DFT results

compound; space group; method; result
Pd₄Cu₅Al; P-1, triclinic; r2SCAN meta-GGA; "cell volume (Z = 1) 130.6 Å³; volume per atom 13.06 Å³"
Ti5CoSn3; P63/mcm; r2SCAN meta-GGA; cell volume (Z = 2) 318.2 Å³
Pd₃Fe; Fm-3m, cubic; DFT (PBE); "cell volume 238.1 Å³; number of atoms in the cell 16"
KLaPt₂S₆; C2/m, monoclinic; r2SCAN meta-GGA; "cell volume 544.8 Å³; number of atoms in the cell 20; volume per atom 27.24 Å³"
fcc titanium; -; DFT (PBE); cell volume (4 atoms) 69.57 Å³
BaV₄O₈; C2/m, monoclinic; PBE+U; cell volume (Z = 2) 397.5 Å³
Ru₂Al₃; P-3m1, trigonal; r2SCAN+rVV10; cell volume (Z = 1) 76.18 Å³
Na₃Sc₃Ag₆AsP₅; P3, trigonal; DFT (PBE); cell volume (18 atoms) 336.7 Å³
RuPt₆Ni; P4/mmm, tetragonal; r2SCAN meta-GGA; cell volume (8 atoms) 117.8 Å³
Ca₃MgNi; C2/m, monoclinic; r2SCAN meta-GGA; "cell volume 617.0 Å³; number of formula units Z 4"
VRuIr₂O₈; Immm, orthorhombic; SevenNet-0 (machine-learned potential); "cell volume 260.0 Å³; number of atoms in the cell 24; volume per atom 10.83 Å³"
ScFeGe; P-62m, hexagonal; r2SCAN meta-GGA; cell volume (9 atoms) 146.9 Å³